Calculated properties

With r2SCAN meta-GGA, we obtain for ordered Ba0.5Sr1.5Zn (C2/m) a nearest-neighbour Zn–Zn distance of 2.59 Å, a first-neighbor distance r(Sr–Zn) of 3.28 Å and a first-neighbor distance r(Ba–Zn) of 3.41 Å. With DFT (PBEsol), we obtain for the Ru(i)^{0} defect in Zr2RuGe2 (zirconium ruthenium germanide) (P4/mbm) (30-site supercell, all Δμ = 0 relative to the elemental phases) a formation energy E_f of 1.4 eV. Calculations on Sc2Ge2O7 (P21/c) with DD-RSH-CAM with spin-orbit coupling yield a calculated band gap Eg of 7.7 eV. Calculations on P63/mmc Mg(10-11) on Pm-3m CsBr(110) with r2SCAN+rVV10 (remark: this method failed a lab check: work of separation) yield a separation work of 0.234 J/m². With PET-MAD-S 1.6 (machine-learned potential), we obtain for Li2RaSiS4 (I-42m) a C44 of 11.39 GPa, a Poisson's ratio (Hill) of 0.342, a longitudinal wave velocity of the polycrystalline aggregate of 4.313 km s⁻¹, a vt (polycrystal) of 2.114 km s⁻¹ and a Debye temperature from elastic constants of 247.2 K. With r2SCAN+U, we obtain for SrV2O(PO4)2 (Pnma) a root-mean-square displacement of Sr along one axis at 0 K of 0.043 Å, a root-mean-square displacement of V along one axis at 0 K of 0.038 Å, a root-mean-square displacement of P along one axis at 0 K of 0.040 Å and a root-mean-square displacement of O along one axis at 0 K of 0.060 Å. Calculations on the Fe-Co-Ni compound Fe2Co7Ni (C2/m) with r2SCAN meta-GGA yield an electronic DOS at the Fermi energy of 0.84 per eV per atom. With r2SCAN meta-GGA, we obtain for the Hf-Ir-Al compound Hf2Ir2Al (Immm) a Hf 5d partial density of states at the Fermi level per eV per Hf atom of 0.85, an Ir 5d partial density of states at the Fermi level per eV per Ir atom of 0.30 and an Al 3p partial density of states at the Fermi level per eV per Al atom of 0.34. Calculations on NbF4 (niobium fluoride) (I4/mmm) (biaxially strained by +1% in the (001) plane) with HISS yield a density of electronic states g(E) within roughly 0.2 eV on either side of the Fermi level of 0.280 states/eV per atom. Calculations on MgHfFe2Si2H2 (P4mm) with DFT (PBEsol) yield a density ρ of 6.84 g/cm^3, a decomposition energy (negative if stable) of 172 meV atom⁻¹ and a N(EF) of 0.54 per eV per atom. Calculations on the (001) surface of SnTa2O6 (tin tantalum oxide) (C2/c) (O-terminated, with O and O beneath) with r2SCAN meta-GGA yield a γ_surf of 0.9 J/m². With r2SCAN shifted to the HSE06 gap, we obtain for KNaSeO4 (I-4) a long-wavelength index of refraction of 1.47, an ε∞ of 2.16, a refractive index at 589 nm of 1.48, a Δn (long-wavelength limit) of 0.010, a Δn(589 nm) of 0.010 and an Abbe value of 54. With r2SCAN meta-GGA, we obtain for a nearest-neighbor Vac(Sn)–F(O) pair in rutile SnO2 (P42/mnm) (remark: the host may rearrange around F_O–v_Sn(0); F_O–v_Sn can rearrange into a lower defect) a transition level ε(-2/0) measured from the VBM of 0.95 eV. Calculations on ZnAlSbTe (R3m) with r2SCAN meta-GGA yield a powder d_eff of 51.1 pm/V, a largest second-harmonic generation d coefficient for all-parallel polarisations of 71.5 pm/V and a Miller's ratio of 0.099 pm/V. Calculations on the N(Se) defect in Ag2MgSiSe3S (Cm) (4b (0.11, 0.23, 0.71)) with r2SCAN with HSE06 band edges yield a transition level ε(-1/0) measured from the VBM of 0.21 eV and a transition level ε(-1/0) measured down from the CBM of 1.69 eV. Calculations on Sc2ZrAlO (scandium zirconium aluminum oxide) (P4/mmm) with r2SCAN meta-GGA yield an O 2p orbital occupancy per atom of 4.9 and an oxygen 2p band centre (filled states only, Fermi level at zero) of -7.16 eV.